Computed values

Task: estimate the DFT-PBEsol result for orthorhombic CrVNb$_{2}$ in Cmmm, #65.
Answer: unit-cell volume (Z = 2) 118.4 Å³